Calculated properties

When amorphous Ga₁₆.₉In₁₃.₆Zn₁₁.₉O₅₇.₆ is calculated with r2SCAN+rVV10 (remark: a learned potential made the glass), the high-frequency dielectric constant is 4.04 and the ε_static is 14.0. When amorphous AsSe (atomic ratio As:Se = 23:77) is calculated with r2SCAN+rVV10 (remark: a learned potential made the glass), the harmonic heat capacity at 100 K is 0.228 kJ/(kg K), the harmonic heat capacity at 150 K is 0.268 kJ/(kg K), the harmonic heat capacity at 200 K is 0.288 kJ/(kg K), the harmonic heat capacity at 250 K is 0.298 kJ/(kg K), the harmonic heat capacity at room temperature is 0.304 kJ/(kg K) and the harmonic heat capacity at 400 K is 0.311 kJ/(kg K).